DFT results

At the r2SCAN+rVV10 level, Fm-3m Al(111) on Pmmn Cu3Ge(100) shows a work of interfacial separation of 2.26 J/m2, a shortest nearest-neighbor distance across the interface of 2.44 Å and a contact potential of -0.715 eV.

At the r2SCAN+rVV10 level, AgScSe₂(101̄4) (P3̄m1) covered by Hf₅Te₄(110) (I4/m) (remark: this method failed a lab check: work of separation) shows a work of interfacial separation of 0.91 J/m2.

At the r2SCAN+rVV10 level, RbCl(110) (Fm3̄m) covered by BeO(112̄0) (P6₃mc) shows a work of interfacial separation of 0.40 J/m2, a shortest nearest-neighbor distance across the interface of 2.27 Å and an interface dipole barrier of 1.20 eV.

At the r2SCAN+rVV10 level, CdSe(100) (F4̄3m) covered by CdS(100) (F4̄3m), lattice match 4 shows a work of separation (WoS) of 1.86 J/m2, a distance between the closest film and substrate atoms of 2.55 Å and an interface dipole potential step of 0.17 eV.